DFT results

Sc5Si6 (Cmmm, No. 65)
functional: r²SCAN
ρλ figure of merit along the worst transport axis: 43.9 ×10⁻¹⁶ Ω m²

LiIn(SeO4)2 (C2/m, No. 12)
functional: r²SCAN
E_above_hull: 5 meV per atom
E_coh: 3.83 eV atom⁻¹
theoretical density: 4.37 g/cm³

PbSiGe2 (C2/m), +3% uniaxial strain along [010]
functional: r²SCAN
wavenumber of the lowest-lying optical phonon at the Brillouin zone centre (negative if imaginary): 35.12 cm⁻¹

LuCdF5 (R-3, No. 148)
functional: PBE0
remark: without LO-TO splitting
top zone-centre optical mode: 531 cm⁻¹

NbNi8 (I4/mmm, No. 139)
functional: GGA-PBEsol
enthalpy of formation: -0.15 eV atom⁻¹

CaY6Se8 (Fm-3m, No. 225)
functional: r2SCAN+rVV10
ε1 at 633 nm: 0.03
Im(ε) at 633 nm: 1.4

Ca2.5Sr1.5IrO6 (R-3c, No. 167), randomly mixed alloy
functional: r²SCAN
average sphere-integrated spin moment magnitude per Ir atom: 0.46 Bohr magnetons
average sphere-integrated spin moment magnitude per O atom: 0.05 Bohr magnetons

Cs2OsCl6 (Fm-3m, No. 225)
functional: r2SCAN+rVV10 shifted to the HSE06 gap
direct absorption coefficient at 589 nm: 0.00 per μm
limiting efficiency of a 0.5-micrometre-thick solar cell based on the direct absorption spectrum: 10.1 %

BaYNi2Si2 (P4mm, No. 99)
functional: r²SCAN
remark: doubtful: it relaxed to a cell whose proportions differ from the given one's by over 8%
elastic tensor component C33: 20.70 GPa
elastic tensor component C44: 21.74 GPa
VRH Poisson's ratio: 0.204
longitudinal wave speed cL in a polycrystal: 3.553 km s⁻¹
polycrystalline shear wave velocity: 2.167 km s⁻¹
Debye temperature from elastic constants: 253.3 K

MgFe2O4 (C2/m)
functional: r2SCAN+U
hole effective mass along a direction 13° from [10−1]: 2.3 m_e
hole effective mass along a direction 30° from [101]: 3.1 m_e
m*h,b: 4.4 m_e

CaNiGe(1 0 0) surface (P4/nmm, No. 129), terminated by half a plane of CaNiGe, with CaNiGe beneath
functional: r²SCAN
work function Φ: 3.50 eV

Ba3Si2As4 (C2/c, No. 15), point defect H_i, at the allowed chemical potentials that minimize its formation energy
functional: r2SCAN+rVV10 with HSE06 band edges
formation energy (EF = Eg/2): 1.10 eV

BaCl2·2H2O (P21/c, No. 14), positive charge carriers (holes)
functional: HSE06 with spin–orbit coupling
remark: The holes are so heavy that they may hop rather than move in bands, which the calculation assumes
S (300 K, doping 1e+18 cm⁻³): 666 uV/K
S (300 K, doping 1e+19 cm⁻³): 468 uV/K
S (300 K, doping 1e+20 cm⁻³): 277 uV/K
S (300 K, doping 1e+21 cm⁻³): 115 uV/K

Zr4W3 (P6/mmm, No. 191)
functional: r²SCAN
absorption cross section per particle volume (C_abs/V) for a small sphere immersed in water, 400 to 700 nm: 11 μm²/μm³
absorption cross section per particle volume (C_abs/V) for a small sphere immersed in water, 700 to 1350 nm: 3.6 μm²/μm³

ScZr2FeCu2Al3 (Amm2)
functional: r²SCAN
magnitude of the Zr quadrupole coupling constant: 19.9 MHz
highest Zr NQR frequency: 5.95 MHz
Fe-site Vzz: 4.24 ×10²¹ V/m²
EFG asymmetry parameter η at the Fe site: 0.78
Cu-site Vzz: 4.42 ×10²¹ V/m²
EFG asymmetry parameter η at the Cu site: 1

AgZnInSe3 (Cm)
functional: r2SCAN with spin–orbit coupling
remark: The undoped crystal's own electrons and holes change the coefficient by 10 μV/K or more up to 10¹⁹ per cm³ at 600 K and up to 10¹⁹ at 900 K, and the second set's often at heavier doping and lower temperature too. Those values, of which some even have their sign reversed, hang on the gap, and on giving electrons and holes the same relaxation time. r2SCAN usually makes a gap too narrow. HSE06 gives these bands a gap of 0.93 eV
300 K conductivity-to-relaxation-time ratio (undoped): 0.0010 ×10¹⁸ per Ω m s
600 K conductivity-to-relaxation-time ratio (undoped): 0.11 ×10¹⁸ per Ω m s
900 K conductivity-to-relaxation-time ratio (undoped): 0.64 ×10¹⁸ per Ω m s